Simulation summary

1. Ge3 Se2 Te1 [P2$_1$/m]: HSE06 + SOC electrical conductivity per relaxation time σ/τ of the undoped material at 300 K 0.00065 ×10¹⁸ per Ω m s, electrical conductivity per relaxation time σ/τ of the undoped material at 600 K 0.097 ×10¹⁸ per Ω m s, electrical conductivity per relaxation time σ/τ of the undoped material at 900 K 0.62 ×10¹⁸ per Ω m s
2. silver permanganate (AgMnO$_4$) [P2$_1$/c]: HSE06 + SOC electrical conductivity per relaxation time σ/τ of the undoped material at 900 K 0.0020 ×10¹⁸ per Ω m s